Calculated properties

At the DFT-r2SCAN level, tetragonal Ti3TaIn2 (P4/mmm) shows a magnetic moment of 0.00 μB/atom.
According to PET-OMAD-S (machine-learned potential), tetragonal ordered In0.8Al0.2Sb (I-4m2) has a Hill shear modulus of 20.96 GPa, an E_Hill of 54.13 GPa, a C11 of 74.58 GPa, a C12 of 17.66 GPa, a C13 of 35.59 GPa and a C33 of 63.01 GPa.
According to DFT (LDA), In substituting for Zn in ZnSiN2 (I-42d) (1 in 8) (remark: doubtful: it includes the strain energy of another functional's geometry) has a substitution energy E_sub of 2.97 eV.
According to DFT-HSE06, trigonal Sr6N3Cl2F (P-3m1) has a calculated minimum direct band gap of 2.92 eV and a calculated E_g^SOC of 2.76 eV.
According to DFT-r2SCAN, Hf7TiO16 (P1) (at 300 K) has a lattice thermal conductivity (k_L) of 4.6 W m⁻¹ K⁻¹, a phonon thermal conductivity of the isotopically pure crystal of 4.6 W m⁻¹ K⁻¹, a κ_lat (grain size 100 nm) of 3.3 W m⁻¹ K⁻¹, a phonon thermal diffusivity of 1.6 mm²/s, a volumetric specific heat at constant volume of 2.84 MJ/(m³ K) and a heat-capacity-weighted relative anharmonic linewidth (% of phonon frequency) of 2.3.
According to DFT-r2SCAN, tetragonal Ti3MnRu4 (P4/mmm) has a magnetic moment of 0.00 μB/atom.
According to DFT-HSE06, AgZn2BO4 (I-42m) has a formation energy E_f of the most favorable swap defect between two different elements of 1.05 eV.
At the DFT-r2SCAN level, orthorhombic La6Ag5In (Cmmm) shows a color coordinate L* of 78, an a* value of -1, a colour coordinate b* of 4 and a CIELAB chroma of 4.
At the DFT-r2SCAN level, tetragonal LaZrIn6 (P4/mmm) shows a Re(ε) at 633 nm of -8.3 and an Im(ε) at 633 nm of 28.
At the r²SCAN+rVV10 level, amorphous As42Ge13Se45 (remark: a learned potential made the glass; this method failed its lab check; its conductivities tend to be low) shows an Allen–Feldman thermal conductivity κ_AF at T = 600 K of 0.155 W m⁻¹ K⁻¹.
According to DFT-r2SCAN, cubic Lu(BH4)3 (Fm-3c) has a ΔE_hull of 0.0 meV atom⁻¹, a cohesion energy of 3.50 eV per atom and a crystallographic density D_x of 2.34 g/cc.
According to PET-OMAD-S (machine-learned potential), tetragonal Y4Ge2N (I4/mmm) has a Hill shear modulus of 50.28 GPa, an E_Hill of 125.9 GPa, a C11 of 186.8 GPa, a C12 of 31.92 GPa, a C13 of 41.44 GPa and a C33 of 158.6 GPa.
At the DFT-r2SCAN level, rhombohedral Cd4PbS5 (R3m) (remark: doubtful) shows a reciprocal of the direction-averaged inverse hole effective mass of 1.216 m_0.
At the HSEsol level, chalcopyrite MgSnSb2 shows a heat of formation of -0.19 eV per atom.
At the r²SCAN+rVV10 level, rhombohedral MgAl2MoTe2S4 (R3m) shows a heat of formation of -1.05 eV per atom.
At the DFT-r2SCAN level, CaZn11Ge (C2/m) shows a shear modulus G of 41.9 GPa, a Young's modulus of 106 GPa, a Poisson's ratio of 0.27, a crystallographic density D_x of 6.73 g/cc, a bulk modulus (K) of 74.5 GPa and an A^U of 0.24.
At the DFT-r2SCAN level, orthorhombic Ba7GeN6 (Pbcn) shows a mean atomic volume of 22.0 Å³/atom.
According to r²SCAN shifted to the HSE06 gap, orthorhombic La2ScSbO7 (Imma) has a refractive index n_a at 589 nm of 2.03, an index of refraction along b at a wavelength of 589 nm of 2.01 and a refractive index at 589 nm for light polarized along c of 2.02.
At the r²SCAN + spin-orbit coupling level, hexagonal ErAgSi (P-62m) (remark: The undoped crystal's own electrons and holes change the coefficient by 10 μV/K or more up to 10²¹ per cm³ at 300 K, up to 10²¹ at 600 K and up to 10²¹ at 900 K, and the second set's often at heavier doping and lower temperature too. Those values, of which some even have their sign reversed, hang on the overlap, and on giving electrons and holes the same relaxation time. r2SCAN can close a real gap. In the DFT code and without spin-orbit coupling, HSE06 gives these bands no gap) shows an intrinsic Seebeck coefficient at 300 K of -16 μV K⁻¹, an intrinsic Seebeck coefficient at 600 K of -15 μV K⁻¹ and an intrinsic Seebeck coefficient at 900 K of -7 μV K⁻¹.
According to DFT-r2SCAN, tetragonal MgCdZn2Se4 (P-42m) has a mean atomic volume of 25.1 Å³/atom.
According to DFT-r2SCAN, FeAuAl2 (P4/mmm) has a D(E_F) of 0.40 per eV per atom.
At the DFT-PBEsol level, cubic NbCoNiAl (F-43m) (biaxial ε_∥ = -0.5%, (001) plane) shows an orbital moment of the most magnetic element of 0.023 μB, a strain-induced change in total energy of 0.270 meV atom⁻¹ and a ⟨σ_∥⟩ (tension positive) of -0.580 GPa.
At the r²SCAN shifted to the HSE06 gap level, trigonal Cd2Os(CN)6 (P-31m) shows an index of refraction at 589 nm for light polarized perpendicular to the c-axis of 2.00 and a refractive index at 589 nm for light polarized along c of 2.16.
At the DFT-r2SCAN level, L13 Pt3Cu shows a color coordinate L* of 88, an a* value of 1, a colour coordinate b* of 4 and a CIELAB chroma of 4.